Computed values

At the r2SCAN+U level, Pb2CrF7 (P21/c) shows an average phonon frequency of the Pb atoms of 76 cm⁻¹, an average phonon frequency of the Cr atoms of 338 cm⁻¹ and an average phonon frequency of the F atoms of 264 cm⁻¹.